Calculated properties

r²SCAN run on Ba2CuSn3 [Fmmm] finished: real part of the dielectric constant at a wavelength of 633 nm = 2.9, imaginary relative permittivity (2nk) at 633 nm = 17
r²SCAN run on rhombohedral Ca2 Cu5 Zn12 [R-3m] finished: real part of the dielectric constant at a wavelength of 633 nm = -19, imaginary relative permittivity (2nk) at 633 nm = 12
r²SCAN run on tetragonal Al1 Rh3 Sc4 [P4/mmm] finished: real part of the dielectric constant at a wavelength of 633 nm = -2.7, imaginary relative permittivity (2nk) at 633 nm = 8.9
r²SCAN run on rhombohedral Pd1 Ru2 Sc4 Zn1 [R-3m] finished: real part of the dielectric constant at a wavelength of 633 nm = -2.2, imaginary relative permittivity (2nk) at 633 nm = 13
r²SCAN run on TiNbAl2 [I-4m2] finished: real part of the dielectric constant at a wavelength of 633 nm = 4.3, imaginary relative permittivity (2nk) at 633 nm = 19
r²SCAN run on La3Au4Al7 [C2/m] finished: real part of the dielectric constant at a wavelength of 633 nm = -4.3, imaginary relative permittivity (2nk) at 633 nm = 21
r²SCAN run on hexagonal Ga2 Hf1 Pt4 Sc1 [P-6m2] finished: real part of the dielectric constant at a wavelength of 633 nm = 3.7, imaginary relative permittivity (2nk) at 633 nm = 14
r²SCAN run on Pd3Pt4Zn2 [C2/m] finished: real part of the dielectric constant at a wavelength of 633 nm = -13, imaginary relative permittivity (2nk) at 633 nm = 18
r²SCAN run on GaHfTe [P4/nmm] finished: real part of the dielectric constant at a wavelength of 633 nm = 5.2, imaginary relative permittivity (2nk) at 633 nm = 9.0
r2SCAN+rVV10 run on tetragonal La4 Se3 Zn1 [I4/mmm] finished: real part of the dielectric constant at a wavelength of 633 nm = -2.2, imaginary relative permittivity (2nk) at 633 nm = 8.1
r²SCAN run on trigonal Cu8 In1 Mg3 [P3m1] finished: real part of the dielectric constant at a wavelength of 633 nm = -14, imaginary relative permittivity (2nk) at 633 nm = 12
r²SCAN run on Sc5Ga2Sn2 [Cmce] finished: real part of the dielectric constant at a wavelength of 633 nm = -1.2, imaginary relative permittivity (2nk) at 633 nm = 13
r²SCAN run on orthorhombic B4 Pa1 Ru1 [Cmmm] finished: real part of the dielectric constant at a wavelength of 633 nm = 7.9, imaginary relative permittivity (2nk) at 633 nm = 17
r2SCAN+rVV10 run on orthorhombic Bi1 Rh1 Sr1 [Pnma] finished: real part of the dielectric constant at a wavelength of 633 nm = 0.41, imaginary relative permittivity (2nk) at 633 nm = 7.9
r²SCAN run on trigonal Ca2 Ga6 Pt1 [P-3m1] finished: real part of the dielectric constant at a wavelength of 633 nm = -14, imaginary relative permittivity (2nk) at 633 nm = 20
r²SCAN run on orthorhombic Mo2 Sn1 Ti1 [Ama2] finished: real part of the dielectric constant at a wavelength of 633 nm = 5.4, imaginary relative permittivity (2nk) at 633 nm = 30